First-principles data

Q: What does r2SCAN+rVV10 give for W3MoTe2Se6 (space group P3m1)?
A: The average atomic basin volume of tungsten from Bader analysis is 15.0 Å³, the average atomic basin volume of molybdenum from Bader analysis is 14.1 Å³, the average atomic basin volume of tellurium from Bader analysis is 27.7 Å³ and the average atomic basin volume of selenium from Bader analysis is 24.6 Å³.

Q: What does r²SCAN give for ordered SrZnGe0.5Si0.5 (space group P-6m2)?
A: The theoretical band-gap energy is 0.00 eV.

Q: What does PET-MAD-S 1.6 (machine-learned potential) give for Rb2GeClIBr2 (space group Immm)?
A: The maximum zone-centre phonon frequency ω_max of the modelled cell is 122.7 1/cm.

Q: What does HSE06+SOC give for conduction electrons in SrZn2N2 (space group P-3m1)?
A: The thermoelectric power at 300 K and a carrier density of 1e+18 cm⁻³ is -263 μV/K, the thermoelectric power at 300 K and a carrier density of 1e+19 cm⁻³ is -100 μV/K and the thermoelectric power at 300 K and a carrier density of 1e+20 cm⁻³ is -27 μV/K.

Q: What does r2SCAN+U give for Magnéli phase tetravanadium heptoxide?
A: The elastic tensor component C11 is 341 GPa, the elastic tensor component C12 is 149 GPa, the elastic tensor component C13 is 168 GPa, the elastic tensor component C22 is 349 GPa, the elastic tensor component C23 is 145 GPa and the elastic tensor component C33 is 343 GPa.

Q: What does r²SCAN give for MgIn6Sn2 (space group P-3m1) (remark: elastically unstable)?
A: The elastic tensor component C11 is 53.4 GPa, the elastic tensor component C12 is 53.5 GPa, the elastic tensor component C13 is 28.7 GPa, the elastic tensor component C33 is 31.8 GPa, the elastic tensor component C44 is 5.1 GPa and the elastic tensor component C14 is -5.3 GPa.

Q: What does r2SCAN with hybrid band edges give for the a-Zr0.8Al0.2O1.38N0.35/GaN insulator-semiconductor interface (remark: a learned potential made the glass)?
A: The valence band offset (VBO, barrier for holes from GaN into Zr0.8Al0.2O1.38N0.35) is 0.302 eV.

Task: estimate the HSE06 result for Bi6NpO12 (space group R-3).
Answer: theoretical band-gap energy 3.17 eV

Q: What does r2SCAN+rVV10 give for CsKNbCl6 (space group P-31c)?
A: The E_form is -1.92 eV per atom.

Task: estimate the r2SCAN+rVV10 result for SmSI(0001) on TiO2(101) (P42/mnm).
Answer: separation work 0.209 J/m2, shortest interfacial contact distance 3.25 Å and dipole potential step across the interface -0.112 eV

Task: estimate the r²SCAN result for Ag2AuSn (space group I-4m2).
Answer: reflectance (λ = 450 nm) 68 %, reflectance (λ = 550 nm) 65 %, reflectance (λ = 633 nm) 68 % and reflectance (λ = 650 nm) 68 %

Q: What does BEEF-vdW give for half-Heusler HfPdSn (space group F-43m) (at 0.5 GPa)?
A: The theoretical direct band gap is 1.224 eV.